DFT results

r²SCAN+rVV10 predicts that patronite VS4 in C2/c, No. 15 (for T = 300 K) has a median free path (heat carriers) of 37 nm, a median speed (heat carriers) of 3.4 km/s and a median lifetime (heat carriers) of 10 ps. r²SCAN+rVV10 gives ReBr3 in R-3m (at 300 K) a median free path (heat carriers) of 27 nm, a median speed (heat carriers) of 1.1 km/s and a median lifetime (heat carriers) of 24 ps. r²SCAN+U predicts that Fe6O7F5 in C2 (at 600 K) has a median free path (heat carriers) of 9.7 nm, a median speed (heat carriers) of 3.5 km/s and a median lifetime (heat carriers) of 2.2 ps. r²SCAN+rVV10 predicts that trigonal Sr3Te2S in P-3m1, No. 164 (for T = 600 K) has a median free path (heat carriers) of 11 nm, a median speed (heat carriers) of 1.8 km/s and a median lifetime (heat carriers) of 5.6 ps. r²SCAN+rVV10 predicts that rhombohedral BeTe in R-3m, No. 166 (for T = 600 K) has a median free path (heat carriers) of 30 nm, a median speed (heat carriers) of 2.4 km/s and a median lifetime (heat carriers) of 12 ps. DFT (r2SCAN) gives orthorhombic LaMg2NbN4 in Pmn21, No. 31 (for T = 300 K) a median free path (heat carriers) of 110 nm, a median speed (heat carriers) of 3.1 km/s and a median lifetime (heat carriers) of 32 ps. DFT (r2SCAN) predicts that orthorhombic K2Li14Zr3O14 in Immm, No. 71 (for T = 300 K) has a median free path (heat carriers) of 23 nm, a median speed (heat carriers) of 3.5 km/s and a median lifetime (heat carriers) of 5.9 ps. r²SCAN+rVV10 gives CdGaSbSe in R3m (at 600 K) a median free path (heat carriers) of 46 nm, a median speed (heat carriers) of 2.0 km/s and a median lifetime (heat carriers) of 25 ps. DFT (r2SCAN) predicts that zircon-type ScPO4 in I41/amd, No. 141 (for T = 600 K) has a median free path (heat carriers) of 12 nm, a median speed (heat carriers) of 4.4 km/s and a median lifetime (heat carriers) of 2.2 ps. r²SCAN+rVV10 predicts that tetradymite-type Bi2TeSe2 (for T = 600 K) has a median free path (heat carriers) of 11 nm, a median speed (heat carriers) of 1.4 km/s and a median lifetime (heat carriers) of 7.7 ps. DFT (r2SCAN) gives monoclinic BaLa2IrO6(O2) in P2/m, No. 10 (for T = 600 K) a median free path (heat carriers) of 6.1 nm, a median speed (heat carriers) of 2.4 km/s and a median lifetime (heat carriers) of 2.5 ps. r²SCAN+rVV10 gives rhombohedral TiP2Se6 in R3, No. 146 (for T = 300 K) a median free path (heat carriers) of 47 nm, a median speed (heat carriers) of 2.0 km/s and a median lifetime (heat carriers) of 25 ps. DFT (r2SCAN) predicts that monoclinic BeSiAsP in Cc, No. 9 (for T = 300 K) has a median free path (heat carriers) of 560 nm, a median speed (heat carriers) of 3.8 km/s and a median lifetime (heat carriers) of 130 ps. r²SCAN+rVV10 predicts that rhombohedral MgGa2S4 in R-3m, No. 166 (for T = 300 K) has a median free path (heat carriers) of 63 nm, a median speed (heat carriers) of 2.7 km/s and a median lifetime (heat carriers) of 20 ps. r²SCAN+rVV10 predicts that monoclinic ordered SrSe0.25S0.75 in C2/m, No. 12 (for T = 600 K) has a median free path (heat carriers) of 21 nm, a median speed (heat carriers) of 2.5 km/s and a median lifetime (heat carriers) of 8.1 ps. r²SCAN+U predicts that orthorhombic GaVO3 in Cmcm, No. 63 (for T = 600 K) has a median free path (heat carriers) of 13 nm, a median speed (heat carriers) of 4.0 km/s and a median lifetime (heat carriers) of 3.2 ps. DFT (r2SCAN) predicts that D-type Er2Si2O7 (for T = 300 K) has a median free path (heat carriers) of 58 nm, a median speed (heat carriers) of 2.9 km/s and a median lifetime (heat carriers) of 16 ps. r²SCAN+rVV10 gives trigonal NiGa2S4 in P-3m1, No. 164 (for T = 300 K) a median free path (heat carriers) of 76 nm, a median speed (heat carriers) of 2.8 km/s and a median lifetime (heat carriers) of 24 ps. DFT (r2SCAN) predicts that rhombohedral MgSiF6 in R-3, No. 148 (for T = 600 K) has a median free path (heat carriers) of 9.5 nm, a median speed (heat carriers) of 3.2 km/s and a median lifetime (heat carriers) of 2.8 ps. r²SCAN+U predicts that tetragonal CaCoFeF6 in P42nm, No. 102 (for T = 300 K) has a median free path (heat carriers) of 7.4 nm, a median speed (heat carriers) of 2.6 km/s and a median lifetime (heat carriers) of 2.4 ps. r²SCAN+U gives monoclinic CuNiFe4O8 in C2/m, No. 12 (for T = 300 K) a median free path (heat carriers) of 120 nm, a median speed (heat carriers) of 3.7 km/s and a median lifetime (heat carriers) of 29 ps. r²SCAN+U gives Ba3Fe2TiO9 in P63mc (at 300 K) a median free path (heat carriers) of 28 nm, a median speed (heat carriers) of 3.0 km/s and a median lifetime (heat carriers) of 6.6 ps. DFT (r2SCAN) predicts that Na2Se2O7 in P-1 (at 300 K) has a median free path (heat carriers) of 6.6 nm, a median speed (heat carriers) of 2.0 km/s and a median lifetime (heat carriers) of 2.8 ps. DFT (r2SCAN) gives orthorhombic VPd2 in Immm, No. 71 (for T = 300 K) a median free path (heat carriers) of 14 nm, a median speed (heat carriers) of 2.2 km/s and a median lifetime (heat carriers) of 6.5 ps.